Computed values

formula	space group	theory	volume of the unit cell (hexagonal axes, 15 atoms) [Å³]
rhombohedral SnSrS3	R3m	PET-MAD-S 1.6 (machine-learned potential)	363.5